At the DFT (PBEsol) level, TaTi3Si3Ge (Pm, #6) shows a conventional cell volume (8 atoms) of 119.0 Å³ and a volume per atom of 14.87 Å³.